r²SCAN with HSE06 band edges predicts that a substitutional nitrogen impurity at the sulfur site (N_S) in enargite-type Cu3PS4 (site 2a at 0 0.14 0.62) has an acceptor ionization energy (0/−) of 0.13 eV and a charge-state transition level (0/−) under the CBM of 2.11 eV.

r²SCAN+rVV10 with HSE06 band edges predicts that a substitutional strontium impurity at the silver site (Sr_Ag) in KAgHfTe2Se (P21/m, monoclinic) has a charge-state transition level (+/0) referenced to the VBM of 0.59 eV and a donor ionization energy (+/0) of 0.03 eV.

HSE06 gives a phosphorus self-interstitial (P_i) in Sr3AlP3 (strontium aluminum phosphide) (Cmce, orthorhombic) (remark: further charges may be stable) a charge-state transition level (3+/+) referenced to the VBM of 0.44 eV, a charge-state transition level (3+/+) under the CBM of 1.35 eV, a charge-state transition level (+/0) referenced to the VBM of 0.76 eV and a donor ionization energy (+/0) of 1.03 eV.

r²SCAN+rVV10 with HSE06 band edges gives interstitial H in MgInAlTe4 (I-4) a charge-state transition level (+/−) referenced to the VBM of 1.16 eV and a charge-state transition level (+/−) under the CBM of 1.02 eV.

HSE06 predicts that Nb on W's site in Ca2MgWO6 (P21/c) has a charge-state transition level (+/−) referenced to the VBM of 1.11 eV and a charge-state transition level (+/−) under the CBM of 3.74 eV.

HSE06 gives a substitutional carbon impurity at the oxygen site (C_O) in CuNbO3 (copper niobium oxide) (P21/c, monoclinic) (site 4e at 0.05 0.06 0.81) (remark: further charges may be stable) a charge-state transition level (2+/0) referenced to the VBM of 0.52 eV, a charge-state transition level (2+/0) under the CBM of 1.30 eV, an acceptor ionization energy (0/−) of 0.81 eV, a charge-state transition level (0/−) under the CBM of 1.00 eV, a charge-state transition level (−/2−) referenced to the VBM of 1.17 eV and a charge-state transition level (−/2−) under the CBM of 0.64 eV.

HSE06 predicts that a substitutional fluorine impurity at the oxygen site (F_O) in C6H7NO2S (Pc, monoclinic) (site 2a at 0.65 0.28 0.61) has a charge-state transition level (+/−) referenced to the VBM of 2.13 eV and a charge-state transition level (+/−) under the CBM of 2.80 eV.

HSE06 predicts that a terbium self-interstitial (Tb_i) in LiTbSe2 (lithium terbium selenide) (R-3m, rhombohedral) (remark: further charges may be stable; 4f levels left out) has a charge-state transition level (3+/2+) referenced to the VBM of 2.17 eV, a charge-state transition level (3+/2+) under the CBM of 0.14 eV, a charge-state transition level (2+/+) referenced to the VBM of 2.24 eV, a charge-state transition level (2+/+) under the CBM of 0.06 eV, a charge-state transition level (+/0) referenced to the VBM of 2.29 eV and a donor ionization energy (+/0) of 0.02 eV.